Computed values

BEEF-vdW predicts that TaNb3 (Cmcm, No. 63) has a density of states within about 0.2 eV of the Fermi energy of 1.529 states/eV per atom.

PBEsol predicts that CsKMoBr6 (F-43m, No. 216) (in the CsKUBr6 lattice) has a density of states within about 0.2 eV of the Fermi energy of 0.706 states/eV per atom, a spin polarization P close to the Fermi level of 100 % and a maximum local spin moment of 1.400 μ_B.

r2SCAN predicts that U2Pt2In (100) (P4/mbm, No. 127) (thickness t = 11.5 Å) (remark: not the ground state) has a density of states within about 0.2 eV of the Fermi energy of 1.046 states/eV per atom, a spin polarization P close to the Fermi level of 51.48 % and a maximum local spin moment of 2.760 μ_B.

N12-SX predicts that Y2AsSb (P3m1, No. 156) (1.5 GPa) has a density of states within about 0.2 eV of the Fermi energy of 0.121 states/eV per atom.

MS-B86bl predicts that SbB2NAs2 (Imm2, No. 44) (2 GPa) has a density of states within about 0.2 eV of the Fermi energy of 0.224 states/eV per atom.

HISS gives CuAl2-type In2Cu (I4/mcm) (+4.5% shear strain between [001] and [100]) a density of states within about 0.2 eV of the Fermi energy of 0.259 states/eV per atom, a strain energy of 4.258 meV/atom and a τ_shear of 1.187 GPa.

LDA (VWN) predicts that HfRhPt (Imm2) (on the lattice of TaRhPt) has a density of states within about 0.2 eV of the Fermi energy of 0.833 states/eV per atom and an avg. Fermi velocity vF of 3.371 10⁵ m/s.

PBEsol gives Li2Al (Cmcm, No. 63) a density of states within about 0.2 eV of the Fermi energy of 0.262 states/eV per atom.

HSE12s gives the (10-11) surface of Au8AgZn6 (R-3) (11.9 Å film) a density of states within about 0.2 eV of the Fermi energy of 0.244 states/eV per atom.

OFR2 gives La2ScInO (P4/mmm, No. 123) a density of states within about 0.2 eV of the Fermi energy of 0.894 states/eV per atom.

r2SCAN predicts that Au8Sn (I4/mmm, No. 139) (remark: doubtful) has a density of states within about 0.2 eV of the Fermi energy of 0.283 states/eV per atom.

LAK predicts that Zr2S (P63/mmc, No. 194) has a density of states within about 0.2 eV of the Fermi energy of 0.387 states/eV per atom.

PBEsol predicts that La6P5S (010) (C2/m, No. 12) (thickness t = 12.6 Å) has a density of states within about 0.2 eV of the Fermi energy of 0.290 states/eV per atom.

r2SCAN+D3(BJ) gives MgAuSb (F-43m, No. 216) (ε_biax = +1% in the (001) plane) a density of states within about 0.2 eV of the Fermi energy of 0.135 states/eV per atom.

LDA predicts that ZnPdAu6 (I4/mmm, No. 139) (remark: doubtful) has a density of states within about 0.2 eV of the Fermi energy of 0.328 states/eV per atom.

r2SCAN predicts that Au5Al3 (Cmmm, No. 65) (in the Pt5Al3 lattice) has a density of states within about 0.2 eV of the Fermi energy of 0.232 states/eV per atom.

HSE06 gives Ga2Al2N3P (P3m1, No. 156) (ε_biax = -0.8% in the (0001) plane) a density of states within about 0.2 eV of the Fermi energy of 0.028 states/eV per atom, a strain energy of 1.727 meV/atom and a mean in-plane stress (negative in compression) of -2.672 GPa.

r2SCAN predicts that Ti3Rh4Au (R-3m, No. 166) has a density of states within about 0.2 eV of the Fermi energy of 0.685 states/eV per atom.

HSE12 gives Mg4In3Ga (110) (P4/mmm, No. 123) (thickness t = 4.5 Å) (remark: doubtful) a density of states within about 0.2 eV of the Fermi energy of 0.287 states/eV per atom.

r2SCAN predicts that CoCuIn3 (P3m1) (+3% biaxial strain in the (11-20) plane, other dimensions held) has a density of states within about 0.2 eV of the Fermi energy of 0.370 states/eV per atom, an orientationally averaged unscreened plasma frequency of 4.071 eV, a (ρλ)_avg over directions of 18.52 10⁻¹⁶ Ω m², a strain energy of 21.89 meV/atom and a mean in-plane stress (negative in compression) of 5.939 GPa.

HSE06 predicts that MgPd5Se (P4/mmm, No. 123) has a density of states within about 0.2 eV of the Fermi energy of 0.251 states/eV per atom.

HSE06 predicts that TiPdCuIn (F-43m) has a density of states within about 0.2 eV of the Fermi energy of 0.346 states/eV per atom, an avg. Fermi velocity vF of 4.368 10⁵ m/s, a G_VRH of 40.81 GPa, an E_Hill of 111.8 GPa, a second-order elastic constant C11 of 160.9 GPa and a second-order elastic constant C12 of 133.9 GPa.

HSEsol gives a slab cut parallel to the (100) plane of Fe2Co3Ni2 (approximately 8 Å thick, indexed in the ordered unit cell, with Cu on the outermost Fe sites) a density of states within about 0.2 eV of the Fermi energy of 0.389 states/eV per atom, a spin polarization P close to the Fermi level of -38.17 % and a maximum local spin moment of 3.171 μ_B.

r2SCAN gives Cr3Al (Pm-3n) a density of states within about 0.2 eV of the Fermi energy of 0.678 states/eV per atom.